Calculated properties

| crystal | symmetry | functional | result |
|---|---|---|---|
| Ti2Sn | I4/mmm | r2SCAN | conventional cell volume (6 atoms) 109.6 Å³ |
| MnH2BO3(OH) | P2_1 | PBE | unit cell volume (Z = 2) 192.2 Å³; volume per atom 10.68 Å³ |